First-principles data

formula  symmetry  functional  result
hexagonal Ca3BiN  No. 194  r2SCAN+rVV10  rms displacement along one axis at 298 K (Ca) 0.106 Å; rms displacement along one axis at 298 K (Bi) 0.108 Å; rms displacement along one axis at 298 K (N) 0.096 Å
Ca5Mn4O9  Cm  r2SCAN+U  rms displacement along one axis at 298 K (Ca) 0.070 Å; rms displacement along one axis at 298 K (Mn) 0.085 Å; rms displacement along one axis at 298 K (O) 0.080 Å
cubic Cs2SiF6 (cesium silicofluoride)  No. 225  r2SCAN  rms displacement along one axis at 298 K (Cs) 0.157 Å; rms displacement along one axis at 298 K (Si) 0.140 Å; rms displacement along one axis at 298 K (F) 0.169 Å
tetragonal BaCaSc2F10  No. 139  r2SCAN  rms displacement along one axis at 298 K (Ba) 0.102 Å; rms displacement along one axis at 298 K (Ca) 0.077 Å; rms displacement along one axis at 298 K (Sc) 0.071 Å; rms displacement along one axis at 298 K (F) 0.101 Å
orthorhombic SrCaZnSb2  No. 36  r2SCAN+rVV10  rms displacement along one axis at 298 K (Sr) 0.123 Å; rms displacement along one axis at 298 K (Ca) 0.104 Å; rms displacement along one axis at 298 K (Zn) 0.116 Å; rms displacement along one axis at 298 K (Sb) 0.098 Å
rhombohedral Te4O9  No. 148  r2SCAN+rVV10  rms displacement along one axis at 298 K (Te) 0.081 Å; rms displacement along one axis at 298 K (O) 0.101 Å
monoclinic Na3Mg2P5O16  No. 13  r2SCAN  rms displacement along one axis at 298 K (Na) 0.128 Å; rms displacement along one axis at 298 K (Mg) 0.084 Å; rms displacement along one axis at 298 K (P) 0.078 Å; rms displacement along one axis at 298 K (O) 0.104 Å
tetragonal Y5Ir3  No. 130  r2SCAN  rms displacement along one axis at 298 K (Y) 0.092 Å; rms displacement along one axis at 298 K (Ir) 0.094 Å
monoclinic Pb2WO5  No. 12  r2SCAN  rms displacement along one axis at 298 K (Pb) 0.120 Å; rms displacement along one axis at 298 K (W) 0.110 Å; rms displacement along one axis at 298 K (O) 0.159 Å
cubic Cu7Ag  No. 225  r2SCAN  rms displacement along one axis at 298 K (Cu) 0.087 Å; rms displacement along one axis at 298 K (Ag) 0.073 Å
Sr2SiSe2S2  P21/m  r2SCAN+rVV10  rms displacement along one axis at 298 K (Sr) 0.117 Å; rms displacement along one axis at 298 K (Si) 0.096 Å; rms displacement along one axis at 298 K (Se) 0.125 Å; rms displacement along one axis at 298 K (S) 0.107 Å
tetragonal CuFeSe2 (copper iron diselenide)  No. 111  r2SCAN  rms displacement along one axis at 298 K (Cu) 0.125 Å; rms displacement along one axis at 298 K (Fe) 0.106 Å; rms displacement along one axis at 298 K (Se) 0.107 Å